Calculated properties

Mn3Ir in Fm-3m / OFR2 / magnetization M 3.01 μB per atom
GdFeB<sub>4</sub> in No. 55 / DFT (r2SCAN) / elastic constant C<sub>11</sub> 493 GPa / elastic constant C<sub>12</sub> 65.5 GPa / elastic constant C<sub>13</sub> 69.3 GPa / elastic constant C<sub>22</sub> 487 GPa / elastic constant C<sub>23</sub> 74.9 GPa / elastic constant C<sub>33</sub> 348 GPa
KLuTe<sub>2</sub> in No. 166 / PET-OMAD-S+D3(BJ) (machine-learned potential) / softest optical mode frequency at q = 0 (negative if unstable) 89.72 1/cm
Y<sub>2</sub>NiIr<sub>3</sub>P<sub>4</sub> in No. 115 / DFT (r2SCAN) / 3p-projected electron count per P site in the occupied bands 3.6 / normalized first moment of the occupied P 3p projected density of states about E<sub>F</sub> -5.26 eV
K<sub>2</sub>Ba<sub>2</sub>SCl<sub>4</sub> in No. 8 / DFT (r2SCAN) / volume per atom 31.6 Å^3/atom
ZrRh in No. 62, copper dissolved at low concentration / DFT (r2SCAN) (remark: it replaces Rh; with a chemical potential of -1.72 eV for the replaced atom) / solution enthalpy referenced to the pure solute element -0.23 eV
V<sub>4</sub>GaC<sub>3</sub> in No. 194 / DFT (r2SCAN) / energy below which phonons contribute half of the electrical resistivity at 77 K 23 meV
HfNbPd(100) in No. 129, 5.1 Å film / r2SCAN+D3(BJ)-ATM+SOC / surface energy per unit area 2.51 J/m2
Sc<sub>2</sub>IrPt(001) in No. 123, Sc termination above Ir / DFT (r2SCAN) / electron work function 3.81 eV
W(110) on top of ThO<sub>2</sub>(111) / r2SCAN+rVV10 (remark: this method failed a lab check: a work of adhesion's change between two substrates) / interface separation energy 1.56 J/m2 / adhesion energy W<sub>ad</sub> (capped at twice the metal's surface energy) 1.56 J/m2 / θ<sub>c</sub> 127 degrees
Mg<sub>4</sub>S<sub>2</sub>SeTe in No. 156 / PET-MAD-S 1.6 (machine-learned potential) / formation enthalpy -1.44 eV atom⁻¹
KMgBi in P4/nmm, at 4 GPa / PET-MAD-S 1.6 (machine-learned potential) / volume per atom 29.2 Å^3/atom
TiAl3-type TaPd<sub>3</sub>, +3% biaxial strain in the (001) plane / DFT (r2SCAN) / perpendicular strain ε<sub>⊥</sub> along the (001) normal -3.251 %
Sc<sub>5</sub>Au<sub>4</sub>In in No. 123 / DFT (r2SCAN) / elastic constant C<sub>11</sub> 140 GPa / elastic constant C<sub>12</sub> 83.2 GPa / elastic constant C<sub>13</sub> 89.1 GPa / elastic constant C<sub>33</sub> 126 GPa / elastic constant C<sub>44</sub> 56.0 GPa / elastic constant C<sub>66</sub> 54.2 GPa
Pb/3C-SiC(001) metal-semiconductor junction / r2SCAN with HSE06 band edges (remark: this method failed its lab check) / electron injection barrier 0.52 eV / hole injection barrier 1.70 eV
CoNiSi4 in P4/mmm / DFT (PBEsol) / shear modulus of elasticity 82 GPa / E 213 GPa
MnFe<sub>5</sub>Si<sub>4</sub> in No. 63 / DFT (r2SCAN) / shear modulus of elasticity 78 GPa / E 202 GPa
C<sub>6</sub>H<sub>15</sub>Cl<sub>3</sub>N<sub>3</sub>Sc in No. 11 / r2SCAN+rVV10 / 2p-projected electron count per C site in the occupied bands 3.0 / band center ε_2p − E<sub>VBM</sub> of occupied C states -4.77 eV / 3p-projected electron count per Cl site in the occupied bands 5.6 / band center ε_3p − E<sub>VBM</sub> of occupied Cl states -1.16 eV
Ti<sub>2</sub>PdAg in No. 225, on the lattice of Sc2PdAg / MACE-MPA-0 (machine-learned potential) / softest optical mode frequency at q = 0 (negative if unstable) -52.63 1/cm
BaPbBr<sub>2</sub>F<sub>2</sub> in No. 99 / DFT (r2SCAN) / m<sub>e</sub>* (DOS) 0.45 m_0 / effective DOS N<sub>c</sub> (T = 300 K) 7.5e+18 per cm³ / energy offset of the second conduction band from the first 1.87 eV / valence-band hole effective mass 3.5 m_0 / m<sub>dh</sub>* 8.2 m_0 / effective density of states at the valence band edge at 300 K 5.9e+20 per cm³
ZnSb<sub>2</sub>O<sub>6</sub>(100)/Ag<sub>2</sub>SiS<sub>3</sub>(001) interface / r2SCAN+rVV10 / work of separation per unit area 0.58 J/m2 / minimum distance across the interface d<sub>min</sub> 2.36 angstrom / interfacial dipole energy 0.72 eV
MnBr2·2H2O in C2/m / hybrid DFT (HSE06) / largest absolute integrated magnetization in any Mn atomic sphere 4.21 μ_B
spinel Er<sub>2</sub>MgSe<sub>4</sub>, magnesium-on-erbium antisite / r2SCAN+rVV10 with HSE06 band edges (remark: further charges may be stable) / 300 K emission peak width (FWHM) for capture of a CBM electron by the 0 charge state 0.41 eV
La<sub>4</sub>RhSe<sub>3</sub> in No. 65 / r2SCAN+rVV10 / shear modulus of elasticity 30.5 GPa / E 79.4 GPa / Poisson's coefficient ν 0.30 / crystal density 6.62 g/cm^3 / bulk modulus 65.3 GPa / universal anisotropy factor A<sub>U</sub> 0.71